Simulation summary

1. C6H5O4N3 (P-1, #2), (101) face: r²SCAN+rVV10 E_surf 0.18 J/m²
2. InAlSe2 (P-1), (100) surface, 9.9 Å film: WC (remark: doubtful: it includes the strain energy of another functional's geometry) E_surf 0.55 J/m²
3. ordered Ga0.25Al0.75As (I-42m, #121), (103) face: r²SCAN E_surf 1.05 J/m²
4. CuSr2O3 (Immm, #71), (101) face, top layer Sr, then O: r²SCAN (remark: The ionisation energy lies outside the usual range, so it may be wrong) E_surf 1.28 J/m²